{"formula": "tetragonal Hf5TaOs3Cu", "sg": "#129", "xc": "r²SCAN", "cell volume V [Å³]": 349.8, "number of atoms in the cell": 20, "volume per atom [Å³]": 17.49}